Simulation summary

| Formula | Functional | Computed lower sheet's gap [eV] | Computed upper sheet's gap [eV] |
|---|---|---|---|
| PtTeSe on ZrS2 | HSE06 with r2SCAN's spin-orbit shift | 1.98 | 1.13 |
| MoSe2 on WSe2 | HSE06 with r2SCAN's spin-orbit shift | 1.72 | 1.79 |